DFT results

Formula  Symmetry  Case  Method  Remark  Result  observed
SrNiIn₄  #63  -  r2SCAN meta-GGA  metallic, and in good metals electrons carry most of the heat  electronic thermal conductivity from the Wiedemann–Franz law at 300 K 43 W/m-K; K/G 1.79; longitudinal sound velocity 3.71 km/s; transverse elastic wave velocity vt 2.10 km/s; average acoustic velocity 2.33 km/s; Debye temperature 242 K; minimum lattice thermal conductivity κ_min 0.54 W/m-K  -
Y₃PdZn₂  #123  -  r2SCAN meta-GGA  metallic, and in good metals electrons carry most of the heat  electronic thermal conductivity from the Wiedemann–Franz law at 300 K 21 W/m-K; K/G 2.03; longitudinal sound velocity 4.41 km/s; transverse elastic wave velocity vt 2.41 km/s; average acoustic velocity 2.68 km/s; Debye temperature 284 K; minimum lattice thermal conductivity κ_min 0.65 W/m-K  -
Mg3Rh2PdIn3  P-62m  -  r2SCAN meta-GGA  metallic, and in good metals electrons carry most of the heat  electronic thermal conductivity from the Wiedemann–Franz law at 300 K 42 W/m-K; K/G 2.56; longitudinal sound velocity 4.52 km/s; transverse elastic wave velocity vt 2.29 km/s; average acoustic velocity 2.57 km/s; Debye temperature 293 K; minimum lattice thermal conductivity κ_min 0.75 W/m-K  -
Zr6Ni16Si7  Fm-3m  -  r2SCAN meta-GGA  metallic, and in good metals electrons carry most of the heat  electronic thermal conductivity from the Wiedemann–Franz law at 300 K 10 W/m-K; K/G 1.88; longitudinal sound velocity 6.81 km/s; transverse elastic wave velocity vt 3.80 km/s; average acoustic velocity 4.23 km/s; Debye temperature 539 K; minimum lattice thermal conductivity κ_min 1.5 W/m-K  -
D023 titanium trialuminide  #139  -  r2SCAN meta-GGA  metallic, and in good metals electrons carry most of the heat  electronic thermal conductivity from the Wiedemann–Franz law at 300 K 68 W/m-K; K/G 1.23; longitudinal sound velocity 8.37 km/s; transverse elastic wave velocity vt 5.23 km/s; average acoustic velocity 5.76 km/s; Debye temperature 687 K; minimum lattice thermal conductivity κ_min 1.7 W/m-K  -
WCo₂B₄  #71  -  r2SCAN meta-GGA  metallic, and in good metals electrons carry most of the heat  electronic thermal conductivity from the Wiedemann–Franz law at 300 K 74 W/m-K; K/G 1.65; longitudinal sound velocity 7.73 km/s; transverse elastic wave velocity vt 4.48 km/s; average acoustic velocity 4.97 km/s; Debye temperature 736 K; minimum lattice thermal conductivity κ_min 2.3 W/m-K  -
RuRhAl₂  #225  -  r2SCAN meta-GGA  metallic, and in good metals electrons carry most of the heat  electronic thermal conductivity from the Wiedemann–Franz law at 300 K 270 W/m-K; K/G 1.66; longitudinal sound velocity 7.00 km/s; transverse elastic wave velocity vt 4.04 km/s; average acoustic velocity 4.49 km/s; Debye temperature 566 K; minimum lattice thermal conductivity κ_min 1.5 W/m-K  -
Y₃GaSi₃  #44  -  r2SCAN meta-GGA  metallic, and in good metals electrons carry most of the heat  electronic thermal conductivity from the Wiedemann–Franz law at 300 K 23 W/m-K; K/G 1.34; longitudinal sound velocity 6.22 km/s; transverse elastic wave velocity vt 3.80 km/s; average acoustic velocity 4.20 km/s; Debye temperature 453 K; minimum lattice thermal conductivity κ_min 1.0 W/m-K  -
Sc₃Ir₂In  #123  -  r2SCAN meta-GGA  metallic, and in good metals electrons carry most of the heat  electronic thermal conductivity from the Wiedemann–Franz law at 300 K 39 W/m-K; K/G 1.77; longitudinal sound velocity 4.59 km/s; transverse elastic wave velocity vt 2.60 km/s; average acoustic velocity 2.90 km/s; Debye temperature 325 K; minimum lattice thermal conductivity κ_min 0.77 W/m-K  -
La2CuGaAl6  P4mm  -  r2SCAN meta-GGA  metallic, and in good metals electrons carry most of the heat  electronic thermal conductivity from the Wiedemann–Franz law at 300 K 20 W/m-K; K/G 1.53; longitudinal sound velocity 5.65 km/s; transverse elastic wave velocity vt 3.34 km/s; average acoustic velocity 3.70 km/s; Debye temperature 405 K; minimum lattice thermal conductivity κ_min 0.93 W/m-K  -
PtTe  R-3m  at 300 K  r²SCAN+rVV10  metallic, and in good metals electrons carry most of the heat; the lattice part leaves out scattering by electrons, so may be too high  electronic part of the thermal conductivity (WF law, r2SCAN, 300 K) 55 W/m-K; phonon thermal conductivity along the a axis 12 W/m-K; κL,b 12 W/m-K; c-axis lattice thermal conductivity 3.4 W/m-K  -
LaCu₂Al  #194  -  r2SCAN meta-GGA  metallic, and in good metals electrons carry most of the heat  electronic thermal conductivity from the Wiedemann–Franz law at 300 K 16 W/m-K; K/G 3.84; longitudinal sound velocity 4.13 km/s; transverse elastic wave velocity vt 1.82 km/s; average acoustic velocity 2.05 km/s; Debye temperature 225 K; minimum lattice thermal conductivity κ_min 0.59 W/m-K  -
Nb₄CuSi  #124  -  r2SCAN meta-GGA  metallic, and in good metals electrons carry most of the heat  electronic thermal conductivity from the Wiedemann–Franz law at 300 K 10 W/m-K; K/G 2.08; longitudinal sound velocity 6.32 km/s; transverse elastic wave velocity vt 3.42 km/s; average acoustic velocity 3.82 km/s; Debye temperature 450 K; minimum lattice thermal conductivity κ_min 1.1 W/m-K  -
Sc3ZrN4  Cmmm  -  r2SCAN meta-GGA  metallic, and in good metals electrons carry most of the heat  electronic thermal conductivity from the Wiedemann–Franz law at 300 K 66 W/m-K; K/G 1.29; longitudinal sound velocity 9.51 km/s; transverse elastic wave velocity vt 5.87 km/s; average acoustic velocity 6.47 km/s; Debye temperature 853 K; minimum lattice thermal conductivity κ_min 2.3 W/m-K  -
MgAg₂Cd  #225  -  r2SCAN meta-GGA  metallic, and in good metals electrons carry most of the heat  electronic thermal conductivity from the Wiedemann–Franz law at 300 K 160 W/m-K; K/G 3.22; longitudinal sound velocity 3.79 km/s; transverse elastic wave velocity vt 1.78 km/s; average acoustic velocity 2.00 km/s; Debye temperature 226 K; minimum lattice thermal conductivity κ_min 0.59 W/m-K  -
L12 Pt₃Zn  #221  -  r2SCAN meta-GGA  metallic, and in good metals electrons carry most of the heat  electronic thermal conductivity from the Wiedemann–Franz law at 300 K 50 W/m-K; K/G 3.28; longitudinal sound velocity 4.26 km/s; transverse elastic wave velocity vt 1.99 km/s; average acoustic velocity 2.24 km/s; Debye temperature 271 K; minimum lattice thermal conductivity κ_min 0.76 W/m-K  -
ScGeTe  #129  -  r2SCAN meta-GGA  metallic, and in good metals electrons carry most of the heat  electronic thermal conductivity at 300 K from the Wiedemann–Franz law (PBEsol) 28 W/m-K; K/G 1.59; longitudinal sound velocity 4.47 km/s; transverse elastic wave velocity vt 2.62 km/s; average acoustic velocity 2.90 km/s; Debye temperature 307 K; minimum lattice thermal conductivity κ_min 0.68 W/m-K  -
SrLa₂Mg₃  #123  -  r2SCAN meta-GGA  metallic, and in good metals electrons carry most of the heat  electronic thermal conductivity from the Wiedemann–Franz law at 300 K 10 W/m-K; K/G 1.62; longitudinal sound velocity 3.79 km/s; transverse elastic wave velocity vt 2.21 km/s; average acoustic velocity 2.45 km/s; Debye temperature 227 K; minimum lattice thermal conductivity κ_min 0.44 W/m-K  -
CaAl₂Si₂  #194  -  r2SCAN meta-GGA  metallic, and in good metals electrons carry most of the heat  electronic thermal conductivity at 300 K from the Wiedemann–Franz law (PBEsol) 30 W/m-K; K/G 1.81; longitudinal sound velocity 6.93 km/s; transverse elastic wave velocity vt 3.91 km/s; average acoustic velocity 4.35 km/s; Debye temperature 468 K; minimum lattice thermal conductivity κ_min 1.1 W/m-K  CaAl2Si2 (CaAl2Si2 type, P-3m1): Debye temperature = 390 K (calorimetric, relaxation calorimetry)
TiWCu  #129  -  r2SCAN meta-GGA  metallic, and in good metals electrons carry most of the heat  electronic thermal conductivity from the Wiedemann–Franz law at 300 K 52 W/m-K; K/G 2.15; longitudinal sound velocity 5.29 km/s; transverse elastic wave velocity vt 2.84 km/s; average acoustic velocity 3.17 km/s; Debye temperature 386 K; minimum lattice thermal conductivity κ_min 1.0 W/m-K  -
Cu₂Al₃  #164  -  r2SCAN meta-GGA  metallic, and in good metals electrons carry most of the heat  electronic thermal conductivity from the Wiedemann–Franz law at 300 K 110 W/m-K; K/G 1.81; longitudinal sound velocity 6.57 km/s; transverse elastic wave velocity vt 3.71 km/s; average acoustic velocity 4.12 km/s; Debye temperature 503 K; minimum lattice thermal conductivity κ_min 1.3 W/m-K  -
ZrTi₃N₄  #221  -  r2SCAN meta-GGA  metallic, and in good metals electrons carry most of the heat  electronic thermal conductivity from the Wiedemann–Franz law at 300 K 33 W/m-K; K/G 1.54; longitudinal sound velocity 9.45 km/s; transverse elastic wave velocity vt 5.58 km/s; average acoustic velocity 6.18 km/s; Debye temperature 847 K; minimum lattice thermal conductivity κ_min 2.4 W/m-K  -
Fe₈Ni  #139  -  r2SCAN meta-GGA  metallic, and in good metals electrons carry most of the heat  electronic thermal conductivity at 300 K from the Wiedemann–Franz law (PBEsol) 76 W/m-K; K/G 2.25; longitudinal sound velocity 6.07 km/s; transverse elastic wave velocity vt 3.20 km/s; average acoustic velocity 3.58 km/s; Debye temperature 471 K; minimum lattice thermal conductivity κ_min 1.4 W/m-K  -
D022 Pd₃In  -  -  r2SCAN meta-GGA  metallic, and in good metals electrons carry most of the heat  electronic thermal conductivity from the Wiedemann–Franz law at 300 K 170 W/m-K; K/G 3.34; longitudinal sound velocity 4.47 km/s; transverse elastic wave velocity vt 2.07 km/s; average acoustic velocity 2.33 km/s; Debye temperature 275 K; minimum lattice thermal conductivity κ_min 0.75 W/m-K  -
MgPt₂Zn₂Ga₂  #166  -  r2SCAN meta-GGA  metallic, and in good metals electrons carry most of the heat  electronic thermal conductivity from the Wiedemann–Franz law at 300 K 85 W/m-K; K/G 3.10; longitudinal sound velocity 4.20 km/s; transverse elastic wave velocity vt 1.99 km/s; average acoustic velocity 2.24 km/s; Debye temperature 266 K; minimum lattice thermal conductivity κ_min 0.72 W/m-K  -
WMo₂Al  #40  -  r2SCAN meta-GGA  metallic, and in good metals electrons carry most of the heat  electronic thermal conductivity from the Wiedemann–Franz law at 300 K 30 W/m-K; K/G 1.79; longitudinal sound velocity 6.25 km/s; transverse elastic wave velocity vt 3.53 km/s; average acoustic velocity 3.93 km/s; Debye temperature 472 K; minimum lattice thermal conductivity κ_min 1.2 W/m-K  -
Ca₂Pd₂Cd  #71  -  r2SCAN meta-GGA  metallic, and in good metals electrons carry most of the heat  electronic thermal conductivity from the Wiedemann–Franz law at 300 K 88 W/m-K; K/G 2.64; longitudinal sound velocity 4.06 km/s; transverse elastic wave velocity vt 2.04 km/s; average acoustic velocity 2.28 km/s; Debye temperature 240 K; minimum lattice thermal conductivity κ_min 0.57 W/m-K  -
Co₂Al₂Si  #164  -  r2SCAN meta-GGA  metallic, and in good metals electrons carry most of the heat  electronic thermal conductivity from the Wiedemann–Franz law at 300 K 62 W/m-K; K/G 1.67; longitudinal sound velocity 7.76 km/s; transverse elastic wave velocity vt 4.48 km/s; average acoustic velocity 4.97 km/s; Debye temperature 635 K; minimum lattice thermal conductivity κ_min 1.7 W/m-K  -